Calculated properties

[PBE+D3(BJ)] BiInSe3 (No. 11), 2D form, 2 layers: cleavage energy Ecl = 0.4 J/m^2
[PBE+D3(BJ)] SeTeW (No. 12), 2D form, 1 layer: cleavage energy Ecl = 0.6 J/m^2
[PBE+D3(BJ)] 2H-SnS2 (P-3m1), sheet, 2 layers: cleavage energy Ecl = 0.3 J/m^2
[rev-vdW-DF2] ordered TlCl0.5I0.5 (No. 38), 2D form, 2 layers: cleavage energy Ecl = 0.3 J/m^2
[PBE+D3(BJ)] ordered InSe0.5S0.5 (No. 160), 2D form, 3 layers: cleavage energy Ecl = 0.3 J/m^2
[LDA] rhombohedral chromium(III) bromide, 2D form, 1 layer: cleavage energy Ecl = 0.2 J/m^2
[PBE+D3(BJ)] Bi2InS6Sb (No. 8), 2D form, 1 layer: cleavage energy Ecl = 0.4 J/m^2
[LDA] PS3Ti (No. 148), 2D form, 1 layer (remark: doubtful: it includes the strain energy of another functional's geometry): cleavage energy Ecl = 0.3 J/m^2
[PBE+D3(BJ)] BiSbTe3 (No. 160), 2D form, 2 layers: cleavage energy Ecl = 0.5 J/m^2
[LDA] BiGeSbTe4 (No. 160), 2D form, 1 layer: cleavage energy Ecl = 0.3 J/m^2
[PBE+D3(BJ)] CdCl2 (R-3m), sheet, 4 layers: cleavage energy Ecl = 0.2 J/m^2
[PBE+D3(BJ)] Bi3SbTe6 (No. 8), 2D form, 2 layers: cleavage energy Ecl = 0.5 J/m^2